{"compound": "intermetallic Hf₃NiPd₂Ga₃", "space_group": "P-6", "method": "r2SCAN", "density of states at the Fermi level [per eV per atom]": 0.20}
{"compound": "Sc2MnFe5B2", "space_group": "P4/mbm", "method": "r2SCAN", "density of states at the Fermi level [per eV per atom]": 0.42}